Calculated properties

Formula  Space group  System  Method  Remark  Frequency of the lowest Γ-point optical mode (negative values denote imaginary frequencies) [1/cm]
F₆FePb  R3̄  on the lattice of FeSnF6  PBEsol  doubtful  86.85
MgHg2BeTe4  P-4m2  -  PET-OMat-S (machine-learned potential)  -  26.79